First-principles data

## ThAu2 (space group P6/mmm)
r2SCAN results
cell volume V: 68.22 Å³
number of formula units Z: 1

## AlCu (space group R-3m)
PET-MAD-S 1.6 (machine-learned potential) results
volume of the unit cell (hexagonal axes): 80.26 Å³
number of formula units Z: 3

## La4Cu2Ga2Si2BrF (space group R3m)
r²SCAN+rVV10 results
cell volume V (hexagonal axes): 823.7 Å³
number of formula units Z: 3
volume per atom: 22.88 Å³

## Mg2Zn2S3Se (space group P4/mmm)
HSE06 results
unit cell volume: 140.8 Å³
number of formula units Z: 1

## Y3Ir8In (space group R3m)
r2SCAN results
unit cell volume (hexagonal axes, 36 atoms): 635.4 Å³
volume per atom: 17.65 Å³

## Ra2BiTaO6 (space group R32)
HSE06 results
unit cell volume (hexagonal axes, 60 atoms): 987.0 Å³
volume per atom: 16.45 Å³

## Sm3Pd3Bi4 (space group I-43d)
r2SCAN results
volume of the unit cell (40 atoms): 1010 Å³
volume per atom: 25.26 Å³

## Ge11Si (space group P3m1)
LDA results
unit-cell volume (12 atoms): 264.9 Å³

## AuAg2Pd3 (space group Amm2)
LDA results
volume of the unit cell (12 atoms): 182.1 Å³
volume per atom: 15.18 Å³

## Rb2PdF5 (space group P4/mmm)
r2SCAN results
cell volume (Z = 1): 155.7 Å³

## ordered Sn0.1Ge0.9 (space group Imm2)
PET-OMat-S (machine-learned potential) results
volume of the conventional unit cell (20 atoms): 502.8 Å³

## USi3 (space group Pm-3m)
HSE06 results
conventional cell volume: 63.45 Å³
number of formula units Z: 1

## BaLa2Fe (space group R3m)
PBEsol results
unit cell volume (hexagonal axes): 402.0 Å³
number of formula units Z: 3
volume per atom: 33.50 Å³

## KCu4S4 (space group Cmmm)
r²SCAN+rVV10 results
volume of the unit cell: 366.1 Å³
number of formula units Z: 2

## In2RuAlO6 (space group R-3)
r2SCAN results
conventional cell volume (hexagonal axes): 325.9 Å³
number of atoms in the cell: 30

## (BrOF2)(AsF6) (space group Pna21)
r²SCAN+rVV10 results
unit cell volume (Z = 4): 610.3 Å³